We ran HSE06 hybrid DFT on ordered CaHf0.5Ti0.5As2 [P2/m] and found that its calculated band-gap energy is 0.0 eV.
In experiments on CaCuO2 (P4/mmm), the band gap is 1.5 eV. When infinite-layer CaCuO2 is calculated with vdW-DF3-opt1, the calculated band-gap energy is 0.0 eV.
We ran r2SCAN meta-GGA on the (110) surface plane of Ba5Mg [P4/mmm] (12.3 Å thick layer) and found that its calculated band-gap energy is 0.0 eV.
When Hf2N4NbSc [P2/m] is calculated with HSE06 hybrid DFT, the calculated band-gap energy is 0.0 eV.
We ran r2SCAN meta-GGA on CeCuSe2 [P2_1/c] and found that its calculated band-gap energy is 0.6 eV.
We ran PBEsol+SOC on Cu2V [Immm] and found that its calculated band-gap energy is 0.0 eV.
We ran GGA-PBEsol on MnP-type AsMo [Pnma] (sheared by +6.75% between the [001] and [010] axes) and found that its calculated band-gap energy is 0.0 eV.
When AgCrF6Zn [P-31c] is calculated with HSE06 hybrid DFT, the calculated band-gap energy is 4.6 eV.
When F8MoOW [Cm] is calculated with HSE06 hybrid DFT (remark: doubtful: the cells may be in different spin or electronic states, so their differences needn't come from the stated change), the calculated band-gap energy is 2.1 eV.
When Ta3Nb2Se4 [Cm] is calculated with DFT-LDA, the calculated band-gap energy is 0.0 eV.
We ran an optimally tuned hybrid with spin-orbit coupling on Na2O11Sb4 [R-3c] and found that its calculated band-gap energy is 3.6 eV.
When HfTaGe [I4/mmm] is calculated with HSE12s, the calculated band-gap energy is 0.0 eV.
We ran MS-PBEl on BrCs2I5Mn [I4mm] and found that its calculated band-gap energy is 0.4 eV.
When BaO2Rb2 [P2_1/c] is calculated with HSE06 hybrid DFT, the calculated band-gap energy is 2.9 eV.
We ran HSE06 hybrid DFT on KNiRuBr6 [P312] and found that its calculated band-gap energy is 1.9 eV.
We ran HSE06 hybrid DFT on Al2GeS [I-42d] (6 GPa) and found that its calculated band-gap energy is 1.6 eV.